First-principles data

formula	space group	theory	remark	result
HfZrO<sub>4</sub> (HZO)	P-4m2, #115	LDA+U	-	cell volume 64.26 Å³; number of atoms in the cell 6
simple hexagonal silicon	P6/mmm, #191	LDA	-	unit-cell volume 14.59 Å³; number of atoms in the cell 1
CCl3F3Si	C2/m	BEEF-vdW	-	cell volume V (Z = 4) 705.9 Å³
Ag<sub>2</sub>PbTeSe<sub>2</sub>	Cmc2<sub>1</sub>, #36	HSE06+D3	-	unit cell volume (Z = 4) 699.8 Å³
TiAuAl2	P4/mmm	r2SCAN	-	cell volume V (Z = 1) 62.79 Å³
C4H5F2NO2	P21/c	MACE-MPA-0+D3(BJ) (machine-learned potential)	doubtful: it relaxed to a cell whose proportions differ from the given one's by over 8%	unit cell volume 550.3 Å³; number of atoms in the cell 56; volume per atom 9.826 Å³
Pt<sub>4</sub>Si<sub>3</sub>Ge	Pm, #6	PET-MAD-S 1.6 (machine-learned potential)	-	volume of the unit cell (8 atoms) 123.8 Å³
Sr<sub>2</sub>Ti<sub>3</sub>Ta<sub>4</sub>O<sub>18</sub>	P2<sub>1</sub>/c, #14	r2SCAN	-	volume of the unit cell (54 atoms) 661.5 Å³; volume per atom 12.25 Å³
Y<sub>8</sub>C<sub>3</sub>NSe<sub>4</sub>	R-3m, #166	r2SCAN	-	unit cell volume (hexagonal axes, Z = 3) 951.4 Å³
SrCaTiZrO<sub>6</sub>	F-43m, #216	TPSS	-	unit cell volume 520.6 Å³; number of formula units Z 4
KVO<sub>3</sub>·H<sub>2</sub>O	Pna2<sub>1</sub>, #33	r2SCAN	-	unit cell volume (32 atoms) 398.7 Å³; volume per atom 12.46 Å³
K2FePuO6	Fm-3m	r2SCAN+U	-	unit-cell volume (Z = 4) 524.8 Å³
Zr<sub>2</sub>CoPd	Amm2, #38	r2SCAN	-	conventional cell volume (8 atoms) 142.1 Å³; volume per atom 17.76 Å³
Ge3SnSi2N8	Pm	MACE-MPA-0 (machine-learned potential)	-	unit cell volume 176.5 Å³; number of formula units Z 1
AsI<sub>3</sub> (arsenic triiodide)	R-3, #148	LDA	-	cell volume (hexagonal axes, 24 atoms) 820.6 Å³
antiperovskite CdCNi<sub>3</sub>	-	MACE-MPA-0 (machine-learned potential)	-	unit cell volume (Z = 1) 57.34 Å³